Calculated properties

r2SCAN+rVV10 gives the (102) surface of AgMg2AlS4 [I-42m] a surface ionisation energy of 5.86 eV.

r²SCAN gives La2NCl3 [Ibam] an average volume per atom of 24.7 Å3/atom.

r2SCAN + spin-orbit coupling predicts that monoclinic AsSeS [C2/m] (remark: The undoped crystal's own electrons and holes change the coefficient by 10 μV/K or more up to 10¹⁹ per cm³ at 600 K and up to 10²⁰ at 900 K, and the second set's often at heavier doping and lower temperature too. Those values, of which some even have their sign reversed, hang on the gap, and on giving electrons and holes the same relaxation time. r2SCAN usually makes a gap too narrow. HSE06 gives these bands a gap of 0.69 eV) has an undoped Seebeck coefficient α at 300 K (scattering rate ∝ DOS) of -527 μV K⁻¹, an undoped Seebeck coefficient α at 600 K (scattering rate ∝ DOS) of -298 μV K⁻¹ and an undoped Seebeck coefficient α at 900 K (scattering rate ∝ DOS) of -218 μV K⁻¹.

r²SCAN predicts that hexagonal Hf6GaAs2 [P-62m] has a modulus of the arsenic nuclear quadrupole coupling e²Qq/h of 11.7 MHz and a highest NQR transition frequency for As of 5.86 MHz.

r²SCAN gives Na4CuPu3S8 [R-3m] an occupied S 3p band center relative to the Fermi level of -2.74 eV.

GGA-PBEsol predicts that monoclinic BaAu2Sb2 [P2_1/m] has a softest optical mode frequency at q = 0 (negative if unstable) of 37.73 cm-1.

r2SCAN + spin-orbit coupling predicts that free carriers (electrons) in monoclinic BiTeSe [C2/m] (remark: The undoped crystal's own electrons and holes change the coefficient by 10 μV/K or more up to 10¹⁸ per cm³ at 300 K, up to 10¹⁹ at 600 K and up to 10²⁰ at 900 K, and the second set's often at heavier doping and lower temperature too. Those values hang on the gap, and on giving electrons and holes the same relaxation time. r2SCAN usually makes a gap too narrow. HSE06 gives these bands a gap of 0.33 eV) has a largest ratio of power factor to scattering time at 300 K of 19 ×10¹⁰ W/(m K² s), a largest ratio of power factor to scattering time at 600 K of 46 ×10¹⁰ W/(m K² s) and a largest ratio of power factor to scattering time at 900 K of 77 ×10¹⁰ W/(m K² s).

r²SCAN predicts that trigonal Fe2Ga2S5 [P-3m1] (remark: not the ground state; doubtful: the run may have ended in a false, metastable or unconverged electronic or spin state) has an electronic density of states near the Fermi level (within about 0.2 eV) of 0.572 states/eV per atom and a degree of spin polarisation around E_F of -100 %.

r2SCAN+rVV10 gives monoclinic SrLa5Te6 [C2/m] a 4d-projected local density of states at the Fermi level per eV per strontium atom of 0.32, a 5d-projected local density of states at the Fermi level per eV per lanthanum atom of 0.95, a 4f-projected local density of states at the Fermi level per eV per lanthanum atom of 0.21, a 5s-projected local density of states at the Fermi level per eV per tellurium atom of 0.004 and a 5p-projected local density of states at the Fermi level per eV per tellurium atom of 0.064.

r²SCAN predicts that tetragonal TiW2Ir9 [P4/mmm] has a plasma energy ħω_p of 5.03 eV, a Fermi velocity v_F (rms) of 6.07 ×10⁵ m/s, an electrical resistivity times electron MFP of 12.5 ×10⁻¹⁶ Ω m², a min. plasma freq. of 4.45 eV, a max. plasma freq. of 5.30 eV and a ρλ product along the best axis of 11.4 ×10⁻¹⁶ Ω m².

r2SCAN+rVV10 gives amorphous Si82La12Al6 oxynitride with 48% N (remark: a learned potential made the glass) a phonon heat capacity C_v(500 K) in the harmonic approximation of 0.780 kJ/(kg K) and a phonon heat capacity C_v(600 K) in the harmonic approximation of 0.831 kJ/(kg K).

r²SCAN predicts that tetragonal VCuSn4 [P4/mcc] has a modulus of the V atomic spin moment with SO coupling of 1.76 μ_B.

r2SCAN, from the Fermi surface gives CuBe2 [Fddd] a mean free-carrier plasma frequency ω_pl of 8.09 eV.

r²SCAN gives HfNiSi [F-43m] (at 300 K) a third-order force as a percentage of the second-order force for classical thermal displacements of 11, a four-phonon share of heat-carrying phonon scattering in per cent of 3 and a Wigner coherence term as a percentage of total κ_L of 0.00.

r²SCAN predicts that orthorhombic Pd3Au2Cd [Cmmm] has a 300 K resistivity of 8-nm-wide square nanowires calculated with the r²SCAN functional of 20.6 micro-ohm cm.

r²SCAN predicts that tetragonal Co2IrGa3 [P4/mmm] has a Bader volume averaged over Co sites of 12.0 Å³, a Bader volume averaged over Ir sites of 17.8 Å³ and a Bader volume averaged over Ga sites of 10.9 Å³.

r²SCAN predicts that tetragonal InGa6 [P4/nbm] has a main component V_zz of the EFG tensor at In of -0.90 ×10²¹ V/m², an asymmetry parameter of the electric field gradient at In of 0.00, a modulus of the indium nuclear quadrupole coupling e²Qq/h of 16.8 MHz and a highest NQR transition frequency for In of 2.80 MHz.

a search for surface states (r2SCAN+rVV10) predicts that Ag2SnSe2S [Cmc21] has a calculated E_g(surface, semilocal) of 0.23 eV.

r2SCAN+rVV10 gives tetragonal RbSb4F13 [I4/m] a main component V_zz of the EFG tensor at Rb of -3.07 ×10²¹ V/m², an asymmetry parameter of the electric field gradient at Rb of 0.00, a modulus of the rubidium nuclear quadrupole coupling e²Qq/h of 9.90 MHz, a highest NQR transition frequency for Rb of 4.95 MHz, a main component V_zz of the EFG tensor at Sb of -37.5 ×10²¹ V/m² and an asymmetry parameter of the electric field gradient at Sb of 0.14.

r2SCAN+U predicts that trigonal KAg2FeV2O8 [P-3] has a calculated smallest direct gap of 2.16 eV.

r²SCAN gives hexagonal ZnWN2 [P6_3/mmc] a Fröhlich coupling constant α for electrons of 0.765, an electron polaron binding energy of 24 meV, an e⁻ polaron eff. mass of 0.53 m_0, a hole Fröhlich coupling constant of 0.900, a binding energy E_pol of a hole polaron of 29 meV and an effective mass of the hole polaron of 0.76 m_0.

r²SCAN gives monoclinic Sc2PtGa [P2_1/m] a color coordinate L* of 76, a CIE a* of 3, a colour coordinate b* of 8 and a CIE 1976 a,b chroma of 9.

r²SCAN gives rhombohedral RbLi6NpO6 [R-3m] a closest Li–O contact distance of 1.97 Å, a closest Np–O contact distance of 2.16 Å and a closest Rb–Li contact distance of 3.04 Å.

r²SCAN gives non-crystalline B10Co59Fe31 (remark: a learned potential made the glass) a volumetric mass density of 8.22 g/cc.